Calculated properties

With DFT (r2SCAN), we obtain for Nb2Cd2O7 in I-42d, No. 122 a volume of the conventional unit cell of 561.9 Å³ and a number of formula units Z of 4.

With r²SCAN+U, we obtain for V2MnTl3F9 in P-3m1, No. 164 a volume of the conventional unit cell (15 atoms) of 223.7 Å³.

Calculations on Sn5S2SeTe2 in C2/m, No. 12 with MACE-MPA-0 (machine-learned potential) yield a volume of the conventional unit cell of 571.2 Å³ and a number of formula units Z of 2.

With mBEEF, we obtain for SnCs2Cl5Br in I4mm, No. 107 a volume of the conventional unit cell (18 atoms) of 617.0 Å³ and a volume per atom of 34.28 Å³.

Calculations on HfAgCsTeS2 in P2_1/m, No. 11 with DFT (r2SCAN) yield a volume of the conventional unit cell of 338.6 Å³ and a number of formula units Z of 2.

With DFT (r2SCAN), we obtain for Al3CrZr3Ge2 in P-62m, No. 189 a volume of the conventional unit cell (9 atoms) of 157.0 Å³.

Calculations on Pd6Ca2C in Fm-3m, No. 225 with DFT (r2SCAN) yield a volume of the conventional unit cell (Z = 4) of 566.3 Å³.

Calculations on MoHf4N3 in P6_3/mmc, No. 194 with MACE-MPA-0 (machine-learned potential) yield a volume of the conventional unit cell (16 atoms) of 216.6 Å³.

Calculations on In5BP2As4 in P4mm, No. 99 with GFN1-xTB (tight binding) yield a volume of the conventional unit cell of 226.7 Å³, a number of formula units Z of 1 and a volume per atom of 18.89 Å³.

With HSEsol, we obtain for TiIn2Br6 in Fm-3m, No. 225 a volume of the conventional unit cell (Z = 4) of 1050 Å³ and a volume per atom of 29.18 Å³.

With RPBE, we obtain for CsCl-type AuCs a volume of the conventional unit cell of 98.46 Å³ and a number of atoms in the cell of 2.

Calculations on P8Se11S in P1 with r²SCAN+D3(BJ) yield a volume of the conventional unit cell of 497.7 Å³ and a number of atoms in the cell of 20.

Calculations on WTe2 in P-6m2 with r²SCAN+rVV10 yield a volume of the conventional unit cell (Z = 3) of 238.9 Å³.

Calculations on RbCu2ZrCl8 in P-1 with r²SCAN+U+rVV10 yield a volume of the conventional unit cell (12 atoms) of 316.7 Å³.

Calculations on Li4Ti7O16 in Pnnm with r²SCAN+U yield a volume of the conventional unit cell of 579.4 Å³, a number of formula units Z of 2 and a volume per atom of 10.73 Å³.

With r²SCAN+D3(BJ), we obtain for PbBe2S3 in P-3m1, No. 164 a volume of the conventional unit cell (Z = 1) of 96.74 Å³.

With DFT (r2SCAN), we obtain for ScAgTe2 in P-4m2, No. 115 a volume of the conventional unit cell (Z = 1) of 136.0 Å³.

Calculations on MnAu3NaTe4 in P-43m, No. 215 with rMS-RPBEl yield a volume of the conventional unit cell (9 atoms) of 272.8 Å³.

Calculations on ordered Sn0.75Si0.25 in P-4m2, No. 115 with DFT (r2SCAN) yield a volume of the conventional unit cell (4 atoms) of 124.4 Å³.

Calculations on Ga4AsPSb2 in Pm with PET-MAD-S 1.6 (machine-learned potential) yield a volume of the conventional unit cell (8 atoms) of 199.6 Å³.

Calculations on wurtzite GaAs in P63mc with DFT-PBE yield a volume of the conventional unit cell of 94.76 Å³ and a number of atoms in the cell of 4.

Calculations on Ti3SiO8 in P3m1, No. 156 with hybrid DFT (HSE06) yield a volume of the conventional unit cell of 264.6 Å³ and a number of atoms in the cell of 12.

With PET-OMat-S (machine-learned potential), we obtain for InSc2BN4 in P2/m, No. 10 a volume of the conventional unit cell of 106.1 Å³, a number of atoms in the cell of 8 and a volume per atom of 13.27 Å³.

With rev-vdW-DF2, we obtain for InGaSeS in P3m1, No. 156 a volume of the conventional unit cell of 102.6 Å³ and a number of atoms in the cell of 4.